Computed values

beta-trisilicon tetranitride (space group P6₃/m), Sb dopant on a Si site (Sb_Si), in the growth regime where the defect forms most readily by r2SCAN with HSE06 band edges -> formation energy with Fermi level in mid gap 5.17 eV
PbOsF6 (space group P-1), 189Os Mössbauer spectrum by r2SCAN meta-GGA -> isomer shift against a source of ¹⁸⁹Ir (Os) 1.45 mm/s
Sc5HfZr2 (space group Pbam) by r2SCAN meta-GGA -> interband ε2 (0.5 eV) 102, interband ε2 (0.75 eV) 54, interband ε2 (1 eV) 36, interband ε2 (1.25 eV) 30, interband ε2 (1.5 eV) 22, interband ε2 (2 eV) 15
monoclinic Ni₇Si₃ (space group C2/m) by r2SCAN meta-GGA -> plasma frequency 3.78 eV, rms Fermi velocity 3.34 ×10⁵ m/s, resistivity times mean free path 12.6 ×10⁻¹⁶ Ω m², lowest plasma frequency 3.15 eV, highest plasma frequency 4.36 eV, resistivity times mean free path along best axis 10.3 ×10⁻¹⁶ Ω m²
Ca2BiO2(AsO4) (space group Cmc21), Bi on Ca's site by HSE06 hybrid DFT -> transition level above valence band (+1/-1) 3.26 eV, transition level below conduction band (+1/-1) 1.27 eV
LaAu2GaAl (space group I-4m2) by r2SCAN meta-GGA -> states at Fermi level with spin-orbit coupling 0.43 per eV per atom
rhombohedral Rh₃PtZn₄ (space group R3̄m) by r2SCAN meta-GGA -> states at the Fermi level per eV per atom of its element (Rh 4d) 0.66, states at the Fermi level per eV per atom of its element (Pt 5d) 0.23, states at the Fermi level per eV per atom of its element (Zn 3d) 0.016
triclinic KZr₁₂Te₁₆ (space group P1̄) by r2SCAN meta-GGA -> net moment 0.00 μB/atom
monoclinic hafnium titanate (HfTiO₄) (space group P2/c) by r2SCAN meta-GGA -> volume 10.5 Å³/atom
trigonal CaSiTeO₆ (space group P312), mobile electrons by HSE06 + spin-orbit coupling -> highest power factor over relaxation time (300 K) 3.1 ×10¹⁰ W/(m K² s), highest power factor over relaxation time (600 K) 8.4 ×10¹⁰ W/(m K² s), highest power factor over relaxation time (900 K) 14 ×10¹⁰ W/(m K² s)
RbTl2MnCl5 (space group I4/mcm) by r2SCAN+U+rVV10 shifted to the HSE06 gap -> refractive index at long wavelengths 1.92, electronic permittivity 3.70, refractive index at 589 nm 1.98, birefringence at long wavelengths 0.037, birefringence at 589 nm 0.046, Abbe number 23
trigonal CdHgSSe (space group P3m1) by r2SCAN meta-GGA -> volume 27.5 Å³/atom
Ba2In4GaAl3 (space group P-4m2) by r2SCAN meta-GGA -> mean Bader charge (Ba) 1.23 e, mean Bader charge (In) -0.75 e, mean Bader charge (Ga) -0.33 e, mean Bader charge (Al) 0.29 e
rhombohedral NiHf₃S₆ (space group R3̄) by Boltzmann transport with scattering in proportion to the density of states (r2SCAN's bands fitted to HSE06's, with spin-orbit coupling) -> Seebeck coefficient without doping at 300 K, with scattering in proportion to the density of states -52 μV/K, Seebeck coefficient with 10²⁰ electrons per cm³ at 300 K, with scattering in proportion to the density of states -42 μV/K, Seebeck coefficient with 10²⁰ holes per cm³ at 300 K, with scattering in proportion to the density of states -48 μV/K
trigonal CaMg₂Sb₂ (space group P3̄m1) by BLYP -> theoretical band gap 1.16 eV
In2Al2N3As (space group Cmm2) by MACE-MPA-0 (machine-learned potential) -> energy of formation -0.38 eV/atom
Ba2ZnSe2F2 (space group P-4m2) by r2SCAN meta-GGA (remark: signs depend on the cell's orientation) -> ions' part of the Pockels coefficient (r13) -1.24 pm/V, ions' part of the Pockels coefficient (r51) -0.07 pm/V
LaCeHgO2 (space group I4mm) by r2SCAN meta-GGA -> sizes of spin moments (with spin-orbit coupling, Ce) 0.85 μB, net spin moment (with spin-orbit coupling) 1.20 μB per formula unit
monoclinic Ag₈In₇TcTe₈Se₈ (space group C2), (111̄) facet by r2SCAN+rVV10 (remark: may be polar) -> surface energy 0.45 J/m2
Gd3Pd7P4 (space group C2/m) by r2SCAN meta-GGA -> mean Bader charge (Gd) 1.67 e, mean Bader charge (Pd) -0.32 e, mean Bader charge (P) -0.69 e
cubic HgCd₇Te₈ (space group F4̄3m), antisite Te on the Cd sublattice (Te_Cd), on the 24g position, fractional coordinates 0.0, 0.25, 0.25 by HSE06 hybrid DFT (remark: further charges may be stable) -> zero phonon line (electron capture at charge +1) 0.87 eV, relaxation energy (electron capture at charge +1) 0.39 eV, mean phonon energy (electron capture at charge +1) 15 meV, lower bound on the Huang Rhys factor (electron capture at charge +1) 26.6, classical barrier to nonradiative capture (electron capture at charge +1) 0.14 eV, emission peak if radiative (electron capture at charge +1) 0.48 eV
monoclinic Na₂Cr₂VTe₆ (space group C2/m) by r2SCAN+rVV10 -> site moments (Cr) 3.12 μB, site moments (V) 1.94 μB
double perovskite La₂FeCrO₆ (space group P2₁/c) by r2SCAN+U -> effective density of valence states at 300 K 3.9e+20 per cm³, distance to the next valence band of its spin 0.00 eV, distance to the valence top of the other spin 0.54 eV
orthorhombic MgCdZnSe₃ (space group Imm2) by PET-OMAD-S (machine-learned potential) -> bulk modulus 53 GPa
ZnVAsO6 (space group P-31c) by r2SCAN meta-GGA -> nearest neighbours (As–O) 1.83 Å, nearest neighbours (V–O) 1.87 Å, nearest neighbours (Zn–O) 2.14 Å
rhombohedral Sc₂Mg₃Ag₃ (space group R3m) by r2SCAN meta-GGA -> states at the Fermi level per eV per atom of its element (Sc 3d) 1.67, states at the Fermi level per eV per atom of its element (Ag 4d) 0.063
(CrₓFe₁₋ₓ)₂B (x = 0.25) (space group I4/mcm), randomly mixed alloy by r2SCAN meta-GGA (remark: The cell didn't keep the structure that is given, since the atoms of one kind of site moved 0.09 Å together, so its values are those of a distorted form) -> mixing energy 49.8 meV/atom, interaction parameter 0.399 eV per shared site, net spin moment 1.13 μB/atom, density 7.26 g/cm³, volume above Vegard's law 0.3 %
Sr2PdCuGa4 (space group Amm2), (100) surface, ending in half a plane of Ga over Ga and SrCu and, on the other side, ending in half a plane of Ga over SrPd by r2SCAN meta-GGA -> mean surface energy 1.00 J/m², mean tensile surface stress averaged over directions 0.2 N/m
tetragonal LaBiO₄ (space group I4₁/a), cell parameters taken from LaSbO₄ by r2SCAN meta-GGA -> lowest optical phonon at the zone centre (negative if imaginary) 50.04 cm⁻¹, mean electronic relative permittivity 5.042, long-wavelength refractive index (mean over directions) 2.245
TaSiAs (space group P4/nmm) by r2SCAN meta-GGA -> net moment 0.00 μB/atom
triclinic Bi₄Ta₂O₁₁ (space group P1̄), N dopant on an O site (N_O), atomic position 2i: 0.09, 0.61, 0.12 by r2SCAN with HSE06 band edges (remark: further charges may be stable) -> transition level above valence band (+3/-1) 1.18 eV, transition level below conduction band (+3/-1) 2.88 eV
tetragonal Mg₄GeSi (space group P4/mmm), mobile electrons by r2SCAN + spin-orbit coupling (remark: The undoped crystal's own electrons and holes change the coefficient by 10 μV/K or more up to 10¹⁹ per cm³ at 600 K and up to 10¹⁹ at 900 K, and the second set's often at heavier doping and lower temperature too. Those values hang on the gap, and on giving electrons and holes the same relaxation time. r2SCAN usually makes a gap too narrow. HSE06 gives these bands a gap of 0.39 eV) -> Seebeck coefficient at 900 K (doping 1e+18 per cm³) -10 μV/K, Seebeck coefficient at 900 K (doping 1e+19 per cm³) -120 μV/K, Seebeck coefficient at 900 K (doping 1e+20 per cm³) -193 μV/K